DFT results

compound	symmetry	functional	volume of the conventional unit cell [Å³]	number of formula units Z
cubic perovskite MgRbF3	Pm-3m	PET-MAD-S 1.6+D3(BJ) (machine-learned potential)	65.80	1